Simulation summary

Within r²SCAN+rVV10 with HSE06 band edges, a W0.75Mo0.25Se2/WSSe heterobilayer (remark: this method failed a lab check: barrier for holes) is found to have a band offset VBM(WSSe) − VBM(Mo0.25W0.75Se2) of 0.102 eV. a HfS3/SnS2 heterobilayer was studied in r²SCAN+rVV10 with HSE06 band edges (remark: this method failed a lab check: barrier for holes), where its band offset VBM(SnS2) − VBM(HfS3) equals -0.792 eV.